First-principles data

vdW-DF-C09 predicts that MnAu₄Ag in P4/mmm (remark: not the ground state) has a net moment per formula unit of 4.28 μB. DFT-PBEsol gives LiPd₄H₃ in I4̄m2 a total magnetic moment per formula unit of 0.00 μB. DFT (r2SCAN) gives Mn₂CoAl in F4̄3m a net moment of 1.98 μB/formula unit. DFT-PBEsol gives Ca₄Mg₂CoRh₃ in C2 (remark: another spin order may be lower) a net magnetic moment per formula unit of 1.00 μB. DFT (r2SCAN) predicts that Ba₃Sc₄O₉ in R3̄ has a net magnetic moment of 0.00 μB per formula unit. DFT (r2SCAN) gives ScZr2SnN2 in P63/mmc a total spin moment of 0.00 μB/formula unit. AM05 predicts that MnGaGe in P4/nmm (remark: other calculations of this phase find no net moment) has a net moment of 1.66 μB/formula unit. DFT (LDA) predicts that CsCl-type CoZr (remark: not the ground state) has a magnetic moment of 0.00 μB per formula unit. hybrid DFT (HSE06) gives Sr₂₃SnNb₄O₃₂ in Cm (remark: the magnetic order is undecided) a net moment per formula unit of 0.00 μB. DFT-PBEsol gives W₁₈O₄₉ in P2/m a total magnetic moment of 0.00 μB/formula unit. DFT (r2SCAN) gives Ba6Hf5TiO18 in C2/m a total magnetic moment per formula unit of 0.00 μB. DFT-PBEsol predicts that Zr₅Nb₃N₈ in Im3̄m has a total spin moment of 0.00 μB per formula unit.